First-principles data

ceria (CeO$_{2}$) was studied in HSE06, where its unit cell volume equals 157.0 Å³ and its number of atoms in the cell equals 12.
rutile (TiO$_{2}$) was studied in rigid-ion Morse (force field), where its unit cell volume (Z = 2) equals 62.80 Å³.
Within r2SCAN, IrLa$_{4}$ in #141 is found to have a unit cell volume of 705.2 Å³ and a number of formula units Z of 4.
Hg3In3As2PSe3 in Cm was studied in HSE06, where its unit cell volume (Z = 2) equals 680.1 Å³.
Within r2SCAN+rVV10, Hg$_{2}$SiSe$_{4}$ in #7 is found to have a unit cell volume of 362.9 Å³, a number of atoms in the cell of 14 and a volume per atom of 25.92 Å³.
Nb2TaV3 in R-3m was studied in PBEsol, where its unit cell volume (hexagonal axes) equals 281.8 Å³ and its number of formula units Z equals 3.
Within r2SCAN, ordered Mg$_{0.25}$Zn$_{0.75}$O in #26 is found to have a unit cell volume of 189.0 Å³ and a number of atoms in the cell of 16.
AlV$_{8}$C$_{4}$ in #12 was studied in r2SCAN, where its unit cell volume equals 290.9 Å³ and its number of formula units Z equals 2.
TaZrONS$_{2}$ in #4 was studied in r2SCAN, where its unit cell volume equals 179.6 Å³ and its number of formula units Z equals 2.
Within r2SCAN, Bi$_{4}$Sr$_{4}$K$_{2}$RbCs in #107 is found to have a unit cell volume of 1148 Å³ and a number of formula units Z of 2.
Within PBE, LuOBr in #166 is found to have a unit cell volume (hexagonal axes) of 402.3 Å³ and a number of formula units Z of 6.
TiRb$_{2}$CsF$_{7}$ in #127 was studied in r2SCAN, where its unit cell volume (Z = 2) equals 402.6 Å³.
AgTaO3 in R-3c was studied in r2SCAN, where its unit cell volume (hexagonal axes, 30 atoms) equals 363.4 Å³ and its volume per atom equals 12.11 Å³.
Within PBEsol, Ta$_{2}$ZrC$_{3}$ in #164 is found to have a unit cell volume (Z = 1) of 68.93 Å³.
Within PET-MAD-S 1.6 (machine-learned potential), GeCSi6 in Cm is found to have a unit cell volume (16 atoms) of 288.8 Å³.
MgCu2-type Al$_{2}$La was studied in optB88-vdW, where its unit cell volume (Z = 8) equals 551.2 Å³.
ZrCuKTe$_{3}$ in #62 was studied in r2SCAN, where its unit cell volume equals 719.3 Å³ and its number of atoms in the cell equals 24.
Within PET-OMAD-S (machine-learned potential), wurtzite InAs is found to have a unit cell volume (4 atoms) of 113.1 Å³.
RuTi$_{3}$ in #71 was studied in r2SCAN, where its unit cell volume equals 125.4 Å³ and its number of formula units Z equals 2.
Within r2SCAN, Cu$_{3}$FeC$_{6}$N$_{6}$ in #162 is found to have a unit cell volume of 255.7 Å³ and a number of atoms in the cell of 16.
Within OFR2, Ti$_{8}$GeSi$_{7}$ in #2 is found to have a unit cell volume of 471.7 Å³, a number of formula units Z of 2 and a volume per atom of 14.74 Å³.
Within vdW-DF, KHF$_{2}$ in #166 is found to have a unit cell volume (hexagonal axes, 12 atoms) of 216.5 Å³.
Within LDA, ReMoTe$_{4}$ in #8 is found to have a unit cell volume of 298.0 Å³ and a number of atoms in the cell of 12.
Ni$_{2}$LaCaS$_{6}$ in #225 was studied in PET-OMat-S (machine-learned potential), where its unit cell volume equals 746.7 Å³ and its number of atoms in the cell equals 40.
SnS$_{2}$ in #166 was studied in LDA, where its unit cell volume (hexagonal axes, 27 atoms) equals 579.4 Å³.
Within HSE06, MnO in #131 (remark: not the ground state; doubtful) is found to have a unit cell volume (4 atoms) of 53.89 Å³.
Within PBE, Ge4SnC3 in P3m1 is found to have a unit cell volume (8 atoms) of 129.4 Å³.
Within rVV10, Zr$_{3}$SiS$_{8}$ in #164 is found to have a unit cell volume of 264.3 Å³ and a number of atoms in the cell of 12.
Within r2SCAN, Ti6Sn2C5 in P-3m1 is found to have a unit cell volume (Z = 1) of 165.6 Å³.
Within PET-MAD-S 1.6 (machine-learned potential), GaIn$_{2}$As$_{3}$ in #186 is found to have a unit cell volume (12 atoms) of 319.2 Å³.
Co$_{7}$PbF$_{16}$ in #97 was studied in r2SCAN+U, where its unit cell volume (Z = 2) equals 545.3 Å³.
Within revPBE, 3C-Ag is found to have a unit cell volume of 73.70 Å³ and a number of atoms in the cell of 4.